r2SCAN shifted to the HSE06 gap predicts that Be2CdF8K (C2/m, monoclinic) has a RI (long-wavelength limit) of 1.56, an electronic part of the relative permittivity (ε_el) of 2.45, a n(589 nm) of 1.64, a Δn (long-wavelength limit) of 0.396, a birefringence at a wavelength of 589 nm of 0.570 and a direct absorption onset at α = 1 μm⁻¹ of 2.90 eV.
r2SCAN+rVV10 gives La4SiTe2S (P2/m) a L* value of 58, an a* of 1, a b* (CIELAB color) of -4 and a CIELAB chroma C* of 4.
r²SCAN predicts that LaZr8 (I4/mmm) has a worst-axis resistivity scaling figure of merit ρ_0 × λ of 12.6 ×10⁻¹⁶ Ω m².
r²SCAN predicts that Ru2Sc3Si4 (C2/m, monoclinic) has an electric field gradient (EFG) V_zz at ruthenium nuclei of 5.07 ×10²¹ V/m², a ruthenium electric field gradient (EFG) asymmetry parameter of 0.32, a magnitude of the Ru quadrupole coupling constant of 56.4 MHz and a highest pure quadrupole resonance frequency of ruthenium of 16.6 MHz.
r²SCAN gives Pd6PtV2 (C2/m, monoclinic) an average partial charge on vanadium by Bader partitioning of 1.27 e, an average partial charge on palladium by Bader partitioning of -0.31 e and an average partial charge on platinum by Bader partitioning of -0.69 e.
HSE06 gives C3Y4 (I-43d, cubic) a minimum vertical separation between the two lowest conduction bands near the CBM (HSE06, up to 5 eV) of 0.00 eV and a limited electron m*_DOS (HSE06) of 0.71 m_e.
r²SCAN predicts that NaO8S2Y (P2_1/m, monoclinic) has a mean on-site interatomic force constant (IFC) for Na of 43 N/m, a mean on-site interatomic force constant (IFC) for Y of 228 N/m, a mean on-site interatomic force constant (IFC) for S of 1262 N/m and a mean on-site interatomic force constant (IFC) for O of 370 N/m.
r²SCAN predicts that MgO6TeZn2 (C2/c, monoclinic) (temperature: 600 K) has a wavenumber below which vibrational modes carry 50% of the heat current of 50 cm^-1 and a wavenumber below which vibrational modes carry 90% of the heat current of 185 cm^-1.